Computed values

PBEsol gives NaLiMnI3Br in P1 a cell volume V (7 atoms) of 261.9 Å³ and a volume per atom of 37.42 Å³.